DFT results

## magnesium selenide (MgSe) (Pmmn, #59)
PET-OMAD-S (machine-learned potential) results
unit cell volume: 337.7 Å³
number of atoms in the cell: 12

## SrB2O4 (Aea2)
r2SCAN results
volume of the conventional unit cell (Z = 4): 344.1 Å³
volume per atom: 12.29 Å³

## In1 Na1 Sn2 (P2$_{1}$2$_{1}$2$_{1}$, #19)
r2SCANh results
unit cell volume: 474.9 Å³
number of formula units Z: 4

## half-Heusler ZrNiGe (F$\bar{4}$3m, #216)
LDA results
unit-cell volume (Z = 4): 191.5 Å³

## hexagonal delafossite ScCuO$_{2}$
PBEsol results
unit cell volume (8 atoms): 100.9 Å³

## TaTi2Si2C5 (P3m1)
MACE-MPA-0 (machine-learned potential) results
unit cell volume (Z = 1): 122.5 Å³

## Au2 Ta1 (P6/mmm, #191)
r2SCAN results
cell volume V (3 atoms): 51.37 Å³

## Ca2 Cu1 Zn3 (R$\bar{3}$m, #166)
rVV10 results
volume of the unit cell (hexagonal axes): 354.1 Å³
number of atoms in the cell: 18
volume per atom: 19.67 Å³

## yttrium oxyiodide (YOI) (P4/nmm, #129)
r2SCAN+rVV10 results
volume of the conventional unit cell (6 atoms): 141.5 Å³

## Ni3 Si1 Zr2 (P6$_{3}$/mmc, #194)
PBE results
cell volume: 170.6 Å³
number of formula units Z: 2

## Cu7 S4 (Pnma, #62)
r2SCAN results
unit cell volume: 668.4 Å³
number of atoms in the cell: 44
volume per atom: 15.19 Å³

## MgHg3S2Te2 (R3m)
PET-OMAD-S (machine-learned potential) results
unit-cell volume (hexagonal axes, 24 atoms): 695.2 Å³

## Au6 Bi2 Ca1 (P3m1, #156)
r2SCAN results
unit cell volume: 385.2 Å³
number of atoms in the cell: 18

## fct CoPt
PBEsol results
volume of the conventional unit cell (Z = 1): 25.89 Å³
volume per atom: 12.94 Å³

## Ag1 Fe1 O4 (I4$_{1}$/a, #88)
PBEsol results
volume of the unit cell: 273.8 Å³
number of atoms in the cell: 24
volume per atom: 11.41 Å³

## Bi3 Sb2 Se1 (Immm, #71)
optB88-vdW results
cell volume V (Z = 2): 392.5 Å³
volume per atom: 32.71 Å³